Computed values

Formula & Symmetry & Theory & Remark & Mixing enthalpy (reference states: Ge and As, both in space group R-3m) [meV atom⁻¹] \\
\hline
AsGe5 & C2/m & r2SCAN & doubtful: the cell and its end members may not have kept one structure & -22.42 \\